## thallium copper oxide Tl3Cu2O4 [C2/c, No. 15]
r2SCAN+U results
ΔE_hull: 73 meV atom⁻¹
crystallographic density Dx: 8.57 g/cm3
formation energy per atom including spin-orbit coupling: -0.671 eV atom⁻¹

## Cs2SiIBr5 [I4mm]
r2SCAN+rVV10 results
ΔE_hull: 36 meV atom⁻¹
cohesive energy (E_coh): 3.01 eV atom⁻¹
crystallographic density Dx: 4.41 g/cm3
formation energy per atom including spin-orbit coupling: -1.313 eV atom⁻¹